| Compound | Space group | System | Functional | Result |
|---|---|---|---|---|
| tetragonal CrMn$_2$Rh$_9$ | P4/mmm | - | r²SCAN | g(E$_F$) 0.91 per eV per atom |
| tetragonal TiAlSb | I4/mmm | - | r²SCAN | V/N 19.5 Å^3/atom |
| rhombohedral Co$_2$PdS$_4$ | R3m | u: 10.0, j: 1.3, double counting: fixed, bands: pbesol, kelvin: 600 | PBEsol+DMFT at 600 K with U = 10 eV, J = 1.3 eV and a fixed double counting | share of the density of states projected onto magnetic ions at the poorer gap edge in dynamical mean-field theory (0 if there is no gap or a wide band sets it) 0.00 % |
| I4/mcm TlInSe2(110) on P-3m1 SnSe2(0001) | - | - | r2SCAN+rVV10 | work of separation 0.256 J/m2; shortest nearest-neighbor distance across the interface 3.50 Å; interface dipole -0.741 eV |